At the DFT-r2SCAN level, Au2In2Sn (space group P63/mmc) shows a volume of the unit cell (Z = 2) of 234.0 Å³.